Crystal & Symmetry & Theory & Result \\
\hline
orthorhombic BiSbSe$_3$ & - & r2SCAN+rVV10 & conventional cell volume 560.2 Å³; number of atoms in the cell 20 \\
TlFeAs & Pmm2, orthorhombic & r2SCAN+rVV10 & volume of the unit cell (12 atoms) 257.3 Å³ \\
SnAuSb$_2$ & Cmmm, orthorhombic & mBEEF & cell volume 200.8 Å³; number of atoms in the cell 8 \\
Sn$_3$Hf$_2$Se$_{10}$ & C2/m, monoclinic & r2SCAN+D3(BJ) & volume of the conventional unit cell 783.1 Å³; number of atoms in the cell 30 \\
Ru$_3$Nb$_2$Mo & P4/mmm, tetragonal & hybrid DFT (HSE06) & unit cell volume 90.96 Å³; number of atoms in the cell 6; volume per atom 15.16 Å³ \\
AlNi$_3$ & I4/mmm, tetragonal & PET-OMat-S (machine-learned potential) & conventional cell volume 90.22 Å³; number of atoms in the cell 8 \\
Zn$_3$HgO$_4$ & C2, monoclinic & r2SCAN+rVV10 & volume of the conventional unit cell (16 atoms) 205.8 Å³ \\
PbRuSr$_2$O$_6$ & P4/mmm, tetragonal & MACE-MPA-0 (machine-learned potential) & volume of the unit cell (Z = 1) 142.5 Å³; volume per atom 14.25 Å³ \\
PaCs$_2$F$_6$ & Cmcm, orthorhombic & DFT (r2SCAN) & volume of the unit cell (Z = 4) 721.8 Å³ \\
AlZn$_2$Cu & I$\bar{4}$m2, tetragonal & TM & unit cell volume 107.3 Å³; number of atoms in the cell 8; volume per atom 13.41 Å³ \\
Ag2Co2PtAl5 & C2/m & DFT (PBEsol) & volume of the unit cell (20 atoms) 274.0 Å³; volume per atom 13.70 Å³ \\
KSrRhF6 & P312 & DFT (r2SCAN) & unit cell volume 149.2 Å³; number of formula units Z 1; volume per atom 16.57 Å³ \\